Simulation summary

Calculations on the (110) facet of Ga2Cu2Se3S [C2, no. 5] (Cu termination above Se, from the bulk band edges) with DFT (r2SCAN) yield a valence band maximum below the vacuum level of 5.06 eV. With r2SCAN+rVV10, we obtain for the (010) facet of Cs3NaPt2(CN)8·3H2O [C2/c, no. 15] (Pt2C8N6 termination above 2 N, from the bulk band edges) a valence band maximum below the vacuum level of 6.41 eV. With DFT (r2SCAN), we obtain for the (10-1) surface of Ca2MgMoO6 [P21/c] (ending in O over O and O, from the bulk band edges) a valence band maximum below the vacuum level of 7.01 eV. Calculations on the (11-1) surface of YWN3 [C2/c] (ending in W over YN, from the bulk band edges) with DFT (r2SCAN) yield a valence band maximum below the vacuum level of 3.65 eV. With hybrid DFT (HSE06), we obtain for the (101) surface of BiSbS3 [Pnma] (ending in S over S, from the bulk band edges) a valence band maximum below the vacuum level of 6.48 eV. With HSE06+D3, we obtain for a sheet of InAlCl6 [C2] (1 layer) a valence band maximum below the vacuum level of 8.94 eV. With r2SCAN+rVV10, we obtain for the (20-1) facet of m-gallium telluride a valence band maximum below the vacuum level of 5.17 eV. When GaTe (C2/m) is measured, the surface ionisation energy is 4.95 eV. With hybrid DFT (HSE06), we obtain for the (110) facet of ZnCd2O3 [Imm2, no. 44] (half a layer of Cd termination above O, from the bulk band edges) a valence band maximum below the vacuum level of 5.83 eV. With DFT (r2SCAN), we obtain for the (110) facet of CdMgSSe [Pmn2_1, no. 31] (10.8 Å film) a valence band maximum below the vacuum level of 6.29 eV. Calculations on the (010) surface of RbNaTiO3 [C2/c] (ending in Rb over O, from the bulk band edges) with DFT (r2SCAN) yield a valence band maximum below the vacuum level of 4.28 eV. With hybrid DFT (HSE06), we obtain for the (101) facet of cadmium germanium phosphide chalcopyrite (half a layer of P termination above Cd, from the bulk band edges) a valence band maximum below the vacuum level of 5.04 eV. Calculations on the (101) facet of MnBaRbO4 [Pnma, no. 62] (2 O termination above Rb, from the bulk band edges) with r2SCAN+U yield a valence band maximum below the vacuum level of 4.44 eV. Calculations on the (100) facet of HfGe2O6 [C2/c, no. 15] (O termination above O and Ge, from the bulk band edges) with hybrid DFT (HSE06) yield a valence band maximum below the vacuum level of 9.34 eV. With hybrid DFT (HSE06), we obtain for the (100) facet of V3BiSr2O11 [P-1, no. 2] (O termination above O, from the bulk band edges) a valence band maximum below the vacuum level of 7.45 eV. With TASK, we obtain for a freestanding sheet of CdSbO2F [P2_1/m, no. 11] (2 layers) a valence band maximum below the vacuum level of 6.29 eV. With r2SCAN+rVV10, we obtain for the (001) facet of ordered GeTe0.75S0.25 [P2/c, no. 13] (Ge termination above Ge and Te3S, from the bulk band edges) a valence band maximum below the vacuum level of 4.33 eV. With DFT (r2SCAN), we obtain for the (110) facet of CuLa4LiO8 [Cmmm, no. 65] (half a layer of Li termination above La, from the bulk band edges) a valence band maximum below the vacuum level of 3.45 eV. With r2SCAN+rVV10, we obtain for the (110) facet of Al2GeTe [I-42d, no. 122] (Al termination above GeTe, from the bulk band edges) a valence band maximum below the vacuum level of 5.07 eV. Calculations on the (101) facet of zircon-type thorium germanate (Th termination above 2 O, from the bulk band edges) with hybrid DFT (HSE06) yield a valence band maximum below the vacuum level of 6.03 eV. With DFT (r2SCAN), we obtain for the (10-10) facet of ordered Mg0.125Zn0.875O [P3m1, no. 156] (Zn2O2 termination above MgZnO2, from the bulk band edges) a valence band maximum below the vacuum level of 6.32 eV. With r2SCAN+U, we obtain for the (20-1) surface of Cu2HgO2 [C2/m] a valence band maximum below the vacuum level of 5.21 eV. With hybrid DFT (HSE06), we obtain for the (10-12) facet of Ag2SrBaP2 [P-3m1, no. 164] (P termination above Ag, from the bulk band edges) a valence band maximum below the vacuum level of 3.05 eV. With rVV10, we obtain for a freestanding sheet of V2O5 (vanadium pentoxide) [P2_1/c, no. 14] (1 layer) a valence band maximum below the vacuum level of 8.86 eV. Calculations on the (011) facet of Sc2TeSe2 [Immm, no. 71] with r2SCAN+rVV10 yield a valence band maximum below the vacuum level of 5.75 eV.